Computed values

With r²SCAN, we obtain for orthorhombic gadolinium scandium oxide a cell volume of 250.0 Å³, a number of formula units Z of 4 and a volume per atom of 12.50 Å³. With rMS-RPBEl, we obtain for Zn2AgV [No. 123] a cell volume V of 58.61 Å³ and a number of atoms in the cell of 4. Calculations on GaInCu2Te4 [No. 121] with OFR2 yield a cell volume V of 448.3 Å³ and a number of atoms in the cell of 16. Calculations on HgBa2O2I2 [No. 12] with r2SCAN+rVV10 yield a volume of the conventional unit cell (14 atoms) of 401.9 Å³ and a volume per atom of 28.71 Å³. With MS-PBEl, we obtain for PbTe3 [No. 123] a unit cell volume (Z = 1) of 132.2 Å³ and a volume per atom of 33.05 Å³. With PBEsol+D3(BJ), we obtain for ZnCsAs [No. 187] a volume of the unit cell of 85.11 Å³ and a number of atoms in the cell of 3. Calculations on Fe7NiRh [P1] with r²SCAN yield a conventional cell volume of 108.4 Å³ and a number of formula units Z of 1. With HSE06+D3, we obtain for Sb2OS2 (antimony oxysulfide) [No. 2] a unit-cell volume (20 atoms) of 413.2 Å³. Calculations on NbS (niobium(II) sulfide) [No. 187] with PBEsol yield a unit cell volume (2 atoms) of 30.24 Å³ and a volume per atom of 15.12 Å³. Calculations on OsRe3V3Ge [No. 166] with r²SCAN yield a unit cell volume (hexagonal axes, 24 atoms) of 330.7 Å³. Calculations on Pb4(BO3)2(SO4) [P21/c] with r2SCAN+D4 yield a unit-cell volume of 992.1 Å³, a number of atoms in the cell of 68 and a volume per atom of 14.59 Å³. Calculations on Na2AgAuTe2 [Pmmn] with r²SCAN yield a unit-cell volume (Z = 2) of 319.4 Å³. With r²SCAN, we obtain for D024 HfPd3 [P63/mmc] a volume of the unit cell of 252.5 Å³ and a number of atoms in the cell of 16. With r²SCAN, we obtain for AlCu3 [No. 71] a unit cell volume of 96.40 Å³ and a number of formula units Z of 2. With r²SCAN, we obtain for Al2Fe3 [No. 141] a volume of the conventional unit cell of 496.8 Å³ and a number of atoms in the cell of 40. With AM05, we obtain for SnPt2Y2 [No. 71] a cell volume of 213.5 Å³, a number of formula units Z of 2 and a volume per atom of 21.35 Å³. Calculations on stannite Cu2CdSnS4 [I-42m] with r²SCAN yield a unit cell volume (Z = 2) of 339.3 Å³ and a volume per atom of 21.21 Å³. Calculations on GaCuMg [No. 74] with r²SCAN yield a unit-cell volume (Z = 4) of 183.8 Å³ and a volume per atom of 15.32 Å³. Calculations on Rh2ZnSi2 [P4/mbm] with HISS (remark: doubtful: it relaxed to a cell whose proportions differ from the given one's by over 8%) yield a unit cell volume of 132.9 Å³ and a number of atoms in the cell of 10. With HSEsol, we obtain for B2 NiMn [Pm-3m] a unit-cell volume of 24.96 Å³ and a number of formula units Z of 1. With r2SCAN+rVV10, we obtain for WTaAlO7 [No. 2] a unit cell volume of 747.0 Å³, a number of atoms in the cell of 60 and a volume per atom of 12.45 Å³. Calculations on CdPt6Li [No. 123] with PET-OMAD-S (machine-learned potential) yield a volume of the unit cell (Z = 1) of 119.1 Å³. With HSE06, we obtain for Pb2ZnWO6 [I4/m] a unit cell volume of 256.3 Å³ and a number of formula units Z of 2. With r2SCAN+rVV10, we obtain for C28H34Cl4Cu2N4O2 [No. 1] a volume of the conventional unit cell (74 atoms) of 708.2 Å³. Calculations on Ni7Y3B2 [No. 65] with r²SCAN yield a unit cell volume (24 atoms) of 323.5 Å³ and a volume per atom of 13.48 Å³. With r²SCAN, we obtain for VTiC2 [No. 166] a conventional cell volume (hexagonal axes, Z = 3) of 113.9 Å³. With LDA, we obtain for MgBa2SO6 [No. 225] a unit-cell volume of 456.1 Å³ and a number of atoms in the cell of 40. Calculations on SnAgCuY2 [No. 6] with PBEsol yield a cell volume V of 108.6 Å³ and a number of atoms in the cell of 5. Calculations on K3Mn2P2F [I4/mmm] with r²SCAN yield a unit-cell volume of 364.6 Å³ and a number of atoms in the cell of 16. With PBE, we obtain for FePt (iron platinum) [No. 221] (remark: not the ground state) a cell volume V (2 atoms) of 28.53 Å³ and a volume per atom of 14.26 Å³. Calculations on In3V2 [No. 12] with r²SCAN yield a conventional cell volume (10 atoms) of 191.0 Å³. With PET-OMat-S (machine-learned potential), we obtain for HfBaN2 [No. 129] a unit cell volume of 146.0 Å³ and a number of formula units Z of 2.